First-principles data

## Co4RhTi in F-43m, #216
DFT-r2SCAN results
remark: doubtful
magnetic moment: 6.78 μB per formula unit

## FePbRh4SnZn in I-4m2, #119
DFT-r2SCAN results
remark: another spin order may be lower
magnetic moment: 4.2 μB per formula unit

## beryllium metaphosphate (BeP2O6) in I-42m, #121
DFT-PBE results
magnetic moment: 0.00 μB per formula unit

## HfSc3Si8 in Pmm2, #25
DFT (LDA) results
magnetic moment: 0.00 μB per formula unit

## HfN4Y4 in I4/m, #87
DFT-r2SCAN results
magnetic moment: 0.00 μB per formula unit

## AlFeLa2O6 in P4/mmm, #123
PBE+U results
remark: another spin order may be lower
magnetic moment: 4.93 μB per formula unit

## bismuth scandate (BiScO3) in C2/c, #15
DFT-r2SCAN results
magnetic moment: 0.00 μB per formula unit

## zirconium nitride (ZrN) in P4/nmm, #129
DFT-r2SCAN results
magnetic moment: 0.00 μB per formula unit